Calculated properties

Crystal & Symmetry & System & Method & Remark & Result & measured \\
\hline
Hf2Sb & I4/mmm & - & r2SCAN+rVV10 & - & calculated density 12.36 g cm⁻³; E_coh 5.87 eV per atom; Fermi-level density of states 0.62 per eV per atom & - \\
Rb2AgVSe4 & Fddd & - & PBE & - & calculated density 2.96 g cm⁻³; energy relative to competing phases 89 meV per atom; E_coh 3.28 eV per atom & - \\
β-cristobalite silicon dioxide & I-42d & under biaxial strain of -4.5% in the (110) plane & r2SCAN & - & a-axis length 4.870 Å; cell parameter along the c axis 6.995 Å; calculated density 2.409 g cm⁻³; mean nearest-neighbour (NN) spacing 1.611 Å; shortest O–neighbor distance in the first coordination shell 1.611 Å; maximum first-shell bond length around oxygen 1.612 Å & unstrained SiO2 (phase not stated): density = 2.65 g/cm³ (crystalline); unstrained SiO2 (β-cristobalite, I-42d): a = 5.07, c = 7.17 Å \\
spinel tricobalt tetraselenide & Fd-3m & double counting: fixed, kelvin: 600 & PBEsol+DMFT at 600 K with a fixed double counting, paramagnetic & - & effective mass enhancement from dynamical mean-field theory 2.2; γ per formula unit (DMFT) 25.3 mJ/(mol K²); largest screened local moment along one axis from paramagnetic DMFT 1.2 Bohr magnetons; largest single-axis instantaneous local moment from dynamical mean-field theory 1.77 Bohr magnetons & - \\
Lu2MgPd3 & P4/mmm & - & PBEsol & - & calculated density 10.52 g cm⁻³; Fermi-level density of states 0.42 per eV per atom & - \\
ordered Sc0.5In0.5N & P4/mmm & -3% biaxial strain in (001), no Poisson relaxation & PBEsol & doubtful & ⟨ε∞⟩ 10.50; n_avg (long-wavelength limit, mean over directions) 3.241 & - \\
Na2CuNiO4 & P-1 & - & r2SCAN+U & - & net magnetic moment μ 0.00 μB per atom & - \\
HfSSe & P2/m & under biaxial strain of -3% in the (100) plane & PBE+D3(BJ) & doubtful & lowest zone-center optical phonon frequency (negative if imaginary) -44.11 cm^-1 & - \\